First-principles data

r2SCAN with HSE06 band edges predicts that a F dopant on an O site in GaAl3O6 in R-3 (on the 18f position with (x, y, z) = (0.0, 0.31, 0.13)) (remark: further charges may be stable) has a transition level above valence band (+1/0) of 5.85 eV and a transition level below conduction band (+1/0) of 1.03 eV.
r2SCAN predicts that NdC6N9 in Cmcm has a bulk modulus of 32 GPa.
r2SCAN+rVV10 predicts that K4InNp3Se8 in R-3m has a net moment of 0.7 μB/atom.
r2SCAN+rVV10 predicts that a neutral missing Se atom in Ag2BeGeSe4 in I-4 (under selenium-rich conditions) has a defect formation energy of 1.9 eV.
HSE06 predicts that CsYbI3 in Pnma has a theoretical band gap of 3.5 eV.
r2SCAN gives ErScS3 in Pnma (T = 600 K) a lattice thermal conductivity of 1.1 W/(m K), an isotopically pure lattice thermal conductivity of 1.1 W/(m K), a lattice thermal conductivity in 100 nm grains of 1.0 W/(m K), a lattice thermal diffusivity of 0.57 mm²/s, an isochoric heat capacity of 1.93 MJ/(m³ K) and a heat capacity weighted anharmonic linewidth percent of frequency of 6.3.
r2SCAN+rVV10 gives Mg2HgTe3(001) in I-4m2 a surface energy of 0.2 J/m2.
PBEsol gives a P dopant on a Si site (site 2 of 4) in Ge3Si2 in Imm2 (substitution level 1/20) a theoretical widest gap near the Fermi level of 0.322 eV and a theoretical gap between filled and empty levels of 0.000 eV. Experiment gives Si0.4Ge0.6 (alloy, amorphous) an optical gap of 1.53 eV (film, hydrogenated (about 10 at.% H), E04 gap (absorption 10^4 cm-1), photothermal deflection spectroscopy).